Ag$_{4}$Y$_{3}$Ge$_{4}$ (Immm, No. 71) | r2SCAN meta-GGA | Drude plasma frequency 3.0 eV | v$_{F}$,rms 0.58 ×10⁶ m/s | D(E$_{F}$) including both spins 0.20 per eV per atom | electron–phonon coupling constant λ 0.24 | transport e-ph coupling strength (λ$_{tr}$) 0.24 | phonon energy at 50% of the integrated transport EPC strength λ$_{tr}$ 13 meV